Computed values

Calculations on a C monovacancy (V_C) in Ba3IrC3N3 in P63/m, #176 with HSE06 yield a (+1/+2) level relative to the valence band maximum of 0.03 eV, a (+1/+2) level's depth below the conduction band minimum of 1.11 eV, a (0/+1) level relative to the valence band maximum of 0.18 eV, a (0/+1) level's depth below the conduction band minimum of 0.95 eV, a (-1/0) level relative to the valence band maximum of 0.61 eV and a (-1/0) level's depth below the conduction band minimum of 0.53 eV. With PBEsol, we obtain for the (100) face of SmScSi (samarium scandium silicide) in I4/mmm, #139 (film thickness 8.5 Å) a calculated energy band gap of 0.00 eV.